DFT results

Formula & Symmetry & Functional & Remark & Result \\
\hline
YNb3C3 & P1 & r²SCAN & - & total magnetic moment 0.00 μB/formula unit \\
KRu4O8 & I4/m & r²SCAN & - & net moment 0.00 μB/formula unit \\
AgCoF$_{4}$ & Cmmm, orthorhombic & PBEsol+SOC & not the ground state & total magnetic moment 3.94 μB per formula unit \\
V$_{4}$Si$_{2}$C & Pbam, orthorhombic & r²SCAN & - & magnetic moment 0.00 μB/formula unit \\